{"compound": "beta-Cu4Ti", "method": "r2SCAN+D3(BJ)", "conventional cell volume (20 atoms) [Å³]": 240.9}
{"compound": "uranium tetraboride", "space_group": "#127", "method": "vdW-DF3-opt2", "conventional cell volume [Å³]": 193.0, "number of formula units Z": 4, "volume per atom [Å³]": 9.650}
{"compound": "wurtzite aluminum nitride", "space_group": "#186", "method": "AM05", "volume of the unit cell (4 atoms) [Å³]": 41.83}
{"compound": "Ba2O6SnZr", "space_group": "#225", "method": "SCAN", "unit cell volume [Å³]": 576.7, "number of atoms in the cell": 40, "volume per atom [Å³]": 14.42}
{"compound": "Ca3Si4Zn2", "space_group": "#189", "method": "r²SCAN", "cell volume V (Z = 1) [Å³]": 188.5}
{"compound": "Ag5Pt", "space_group": "#12", "method": "GGA-PBEsol", "remark": "doubtful: two programs disagree under PBEsol", "unit cell volume [Å³]": 194.9, "number of atoms in the cell": 12}
{"compound": "PtSSe", "space_group": "#8", "method": "DFT-LDA", "unit cell volume (Z = 6) [Å³]": 338.6}
{"compound": "Br6CsIn2Rb", "space_group": "#8", "method": "PET-OMAD-S+D3(BJ) (machine-learned potential)", "unit cell volume [Å³]": 737.9, "number of atoms in the cell": 20, "volume per atom [Å³]": 36.90}
{"compound": "F12Ir2Mn", "space_group": "#122", "method": "PBE+U", "unit cell volume (Z = 4) [Å³]": 985.8}
{"compound": "Ge3Sn2", "space_group": "#166", "method": "GFN1-xTB (tight binding)", "unit cell volume (hexagonal axes, 30 atoms) [Å³]": 826.1}
{"compound": "K3NbO7W", "space_group": "#8", "method": "r²SCAN", "cell volume [Å³]": 343.7, "number of formula units Z": 2}
{"compound": "omega-tantalum", "space_group": "#191", "method": "PET-OMat-S (machine-learned potential)", "cell volume V [Å³]": 55.96, "number of atoms in the cell": 3}
{"compound": "Ge4SSe2Te", "space_group": "P4mm", "method": "GGA-PBEsol", "unit cell volume [Å³]": 179.1, "number of atoms in the cell": 8}
{"compound": "YHfPt6", "space_group": "R-3m", "method": "r²SCAN", "unit cell volume (hexagonal axes) [Å³]": 798.7, "number of formula units Z": 6}
{"compound": "Ge3Si", "space_group": "R-3m", "method": "Tersoff (force field)", "unit cell volume (hexagonal axes, 24 atoms) [Å³]": 526.6}
{"compound": "Sc5Pd4Au", "space_group": "P4/mmm", "method": "GGA-PBEsol", "conventional cell volume (Z = 1) [Å³]": 177.4}
{"compound": "diamond (carbon)", "method": "SCAN", "cell volume [Å³]": 44.81, "number of atoms in the cell": 8}
{"compound": "AlLa3O", "space_group": "#221", "method": "optB88-vdW", "unit cell volume [Å³]": 127.5, "number of formula units Z": 1}
{"compound": "CaCdI6Sr", "space_group": "#149", "method": "HSE06+D3", "unit-cell volume (Z = 1) [Å³]": 382.1}
{"compound": "BaS2Y2", "space_group": "#139", "method": "DFT-LDA", "conventional cell volume (Z = 2) [Å³]": 268.5, "volume per atom [Å³]": 26.85}
{"compound": "C2GaV5", "space_group": "#71", "method": "r²SCAN", "volume of the unit cell (Z = 2) [Å³]": 181.0, "volume per atom [Å³]": 11.31}
{"compound": "Al2As3NSc2", "space_group": "#139", "method": "r²SCAN", "unit cell volume (16 atoms) [Å³]": 280.3}
{"compound": "Au2BInS4", "space_group": "#82", "method": "PET-OMAD-S (machine-learned potential)", "volume of the conventional unit cell [Å³]": 309.6, "number of atoms in the cell": 16}
{"compound": "Ag2CuZr", "space_group": "#119", "method": "r2SCAN-L", "cell volume [Å³]": 138.3, "number of formula units Z": 2}